1. hübnerite (MnWO4): r2SCAN+rVV10 mass per unit volume 7.43 g cm⁻³, energy above the convex hull of competing phases -100 meV atom⁻¹, energy of cohesion 6.22 eV atom⁻¹; vs measured: density 7.1 g/cm³ (huebnerite)
2. RbMoF4 (C2): r2SCAN mass per unit volume 3.30 g cm⁻³, energy above the convex hull of competing phases 75 meV atom⁻¹, energy of cohesion 4.38 eV atom⁻¹
3. GaAsO4 (P21/c): r2SCAN+rVV10 mass per unit volume 6.13 g cm⁻³, energy above the convex hull of competing phases -63 meV atom⁻¹, energy of cohesion 4.62 eV atom⁻¹; vs measured: GaAsO4 (hexagonal, P3121): density 4.2 g/cm³
4. KNa2In2As3 (P-4m2): r2SCAN mass per unit volume 4.14 g cm⁻³, energy above the convex hull of competing phases 104 meV atom⁻¹, energy of cohesion 2.52 eV atom⁻¹
5. KPt4P (P-1): r2SCAN mass per unit volume 9.18 g cm⁻³, energy above the convex hull of competing phases 79 meV atom⁻¹, energy of cohesion 4.80 eV atom⁻¹, DOS at the Fermi level 0.27 per eV per atom
6. Tl2PtS2 (Pbam): r2SCAN mass per unit volume 9.12 g cm⁻³, energy above the convex hull of competing phases 29 meV atom⁻¹, energy of cohesion 3.62 eV atom⁻¹
7. KCaMoS3 (C2/m): r2SCAN mass per unit volume 2.76 g cm⁻³, energy of cohesion 4.32 eV atom⁻¹
8. Mn4SiTe2 (P4/nmm): r2SCAN+rVV10 mass per unit volume 5.17 g cm⁻³, energy of cohesion 3.75 eV atom⁻¹